Calculated properties

| Formula | Space group | Theory | Remark | Result |
|---|---|---|---|---|
| LaCuOS | P4/nmm, No. 129 | r2SCAN | - | unit cell volume 134.8 Å³; number of formula units Z 2 |
| Na₂ZnSn₄Ge | Cc, No. 9 | r2SCAN | - | unit cell volume (32 atoms) 853.1 Å³ |
| HfZr2NbN4 | I-4m2 | PBE | - | unit cell volume 188.2 Å³; number of atoms in the cell 16 |
| Na₂RhO₂F | P3̄m1, No. 164 | optB88-vdW | - | unit cell volume 68.93 Å³; number of atoms in the cell 6 |
| Ba₈As₅O | I4̄, No. 82 | r²SCAN+rVV10 | - | unit cell volume (28 atoms) 934.4 Å³ |
| GeO₂ | Ima2, No. 46 | PBE+D3(BJ) | - | unit cell volume (24 atoms) 455.0 Å³ |
| Pb₂AlBiO₆ | P4/mmm, No. 123 | MACE-MPA-0 (machine-learned potential) | - | unit cell volume 138.4 Å³; number of atoms in the cell 10 |
| PbZrS₃ | Pnma, No. 62 | PBE | - | unit cell volume 501.4 Å³; number of atoms in the cell 20 |
| CeBi₈Fe₇(BO₃)₁₆ | P1̄, No. 2 | r²SCAN+U | - | unit cell volume 888.0 Å³; number of formula units Z 1; volume per atom 11.10 Å³ |
| Hg₃As₄O₈ | P2₁/c, No. 14 | r²SCAN+rVV10 | - | unit cell volume (Z = 2) 553.8 Å³ |
| InGaAl₃Sb₅ | R3m, No. 160 | r2SCAN | - | unit cell volume (hexagonal axes) 913.2 Å³; number of formula units Z 3 |
| LiCa₂CuO₄ | P4/mmm, No. 123 | PBEsol | - | unit cell volume (8 atoms) 90.55 Å³ |
| ThRuOsGe2 | I-4m2 | r2SCAN | - | unit cell volume 183.2 Å³; number of atoms in the cell 10; volume per atom 18.32 Å³ |
| Cd₇SnTe₈ | F4̄3m, No. 216 | r²SCAN+rVV10 | - | unit cell volume 2302 Å³; number of atoms in the cell 64 |
| PbHgSSe | Cm, No. 8 | PBEsol | - | unit cell volume (16 atoms) 403.6 Å³ |
| ReCo₂Si | Fm3̄m, No. 225 | LDA | doubtful | unit cell volume 181.8 Å³; number of atoms in the cell 16; volume per atom 11.37 Å³ |